DFT results

[r2SCAN] Ca₃Si₂Zn (P2₁/m): mean absorption cross section per unit volume of a small sphere in water at wavelengths from 400 to 700 nm = 13.5 μm² per μm³
[r2SCAN] CdCu₂Nd₂ (P4/mbm): volume-normalized absorption cross section of a small nanosphere in water (400–700 nm) = 22 μm²/μm³, volume-normalized absorption cross section of a small nanosphere in water (700–1350 nm) = 5.7 μm²/μm³
[r2SCAN+rVV10] Ag₂GeHgS₄ (I4̄2m): magnetic moment per atom = 0.00 μB per atom
[r2SCAN] Cu₂GaInO₄ (P2/m): min. optical phonon freq. at Γ (imag. as negative) = 57.32 cm-1, average lattice thermal conductivity at 300 K = 17.22 W/(m·K), average lattice thermal conductivity of the isotopically pure crystal at 300 K = 17.50 W/(m·K)
[r2SCAN] Rh₅S₈Zn (F4̄3m): N_V (300 K) = 6e+20 cm⁻³, E(VB) − E(VB−1) in the spin channel of the valence-band maximum = 0.00 eV, E_VBM − E_VBM(opposite spin) = 0.18 eV
[r2SCAN shifted to the HSE06 gap] B₂O₆RaTi (R3̄m): n_⊥c (λ = 589 nm) = 1.99, n (E ∥ c, λ = 589 nm) = 1.85
[r2SCAN+D3(BJ)-ATM] YPdAl (Pnma), (001) surface, 11.5 Å film: work function φ = 3.24 eV
[r2SCAN] HfO₄Sr₂ (P4₂/ncm): bulk modulus B_0 = 129 GPa
[r2SCAN] Cu₃Hf₂Pd (P4mm): density of electronic states at ε_F = 0.33 per eV per atom
[r2SCAN+rVV10] C₇H₈N₂O₂ (Cc): average C Bader charge = 0.12 e, average H Bader charge = 0.17 e, average O Bader charge = -0.56 e, average N Bader charge = -0.53 e
[r2SCAN] CaO₆Ra₃Sn₂ (P3̄m1): ΔE_hull = 0.0 meV atom⁻¹, cohesive energy (E_coh) = 4.97 eV atom⁻¹, ρ = 7.22 g/cm^3, energy of formation including the spin-orbit interaction = -2.462 eV atom⁻¹
[r2SCAN+rVV10] Sr₄As₂O(101) (I4/mmm)/Ge₂Sb₂Te₅(0001) (P3̄m1) interface: interface separation energy = 0.61 J m⁻², minimum interfacial distance = 2.63 angstrom, interfacial dipole shift = -1.69 eV
[r2SCAN + spin-orbit coupling] Cu₂Ga₂SSe₃ (C2) (remark: The undoped crystal's own electrons and holes change the coefficient by 10 μV/K or more up to 10¹⁸ per cm³ at 900 K, and the second set's often at heavier doping and lower temperature too. Those values hang on the gap, and on giving electrons and holes the same relaxation time. r2SCAN usually makes a gap too narrow. HSE06 gives these bands a gap of 1.51 eV): undoped electrical conductivity over relaxation time at 600 K = 0.0033 ×10¹⁸ per Ω m s, undoped electrical conductivity over relaxation time at 900 K = 0.070 ×10¹⁸ per Ω m s
[r2SCAN] ordered Sn₀.₈Ge₀.₂S (I4): 3p-projected electron count per S site in the occupied bands = 4.6, band center ε_3p − E_VBM of occupied S states = -3.69 eV
[r2SCAN] O₂₄Sb₃Sc₁₁ (P1): stiffness matrix element C45 = 6.3 GPa, stiffness matrix element C46 = 6.7 GPa, stiffness matrix element C56 = 13.2 GPa
[r2SCAN + spin-orbit coupling] O₁₂WY₆ (R3̄): r²SCAN bandgap including SOC = 3.39 eV
[r2SCAN+rVV10] C2/m TaSb2(001) on P21/c HfO2(11-1): minimum interfacial distance = 2.09 angstrom, interfacial dipole shift = -0.0563 eV
[r2SCAN] Ir₃Pr₂Si₅ (Ibam): bulk modulus B_0 = 166 GPa
[r2SCAN+rVV10 shifted to the HSE06 gap] Cl₆CuRhTl (C2): calculated blueshift of the absorption onset from the bandgap = 0.03 eV, direct absorption edge (α = 10 μm⁻¹) = 2.12 eV, direct optical absorption coefficient α at λ = 589 nm = 9.0 per μm, photovoltaic efficiency limit of a 0.5 μm film from direct optical transitions = 22.4 %
[r2SCAN] Ba₂O₆OsY (Fm3̄m): ΔE_hull = 0.0 meV atom⁻¹, cohesive energy (E_coh) = 6.11 eV atom⁻¹, ρ = 7.36 g/cm^3, energy of formation including the spin-orbit interaction = -2.777 eV atom⁻¹
[r2SCAN] CdCu₂SSe₃Si (Cm): powder d_eff = 23.7 pm/V, max. d_SHG (all polarizations parallel) = 41.7 pm/V, Miller's delta = 0.069 pm/V
[r2SCAN+rVV10] Cl₂ORu (Immm): magnetic moment per atom = 0.00 μB per atom
[r2SCAN] Na₂O₉P₂U (Pna2₁): average Na Bader charge = 0.91 e, average U Bader charge = 3.13 e, average P Bader charge = 3.88 e, average O Bader charge = -1.41 e
[r2SCAN+rVV10 with HSE06 band edges] At₅Br₃K₈ (R3̄m), vacancy on the potassium sublattice, site 18h at 0.16 0.84 0.59: full width at half maximum of the emission band at 300 K for electron capture at charge 0 = 0.57 eV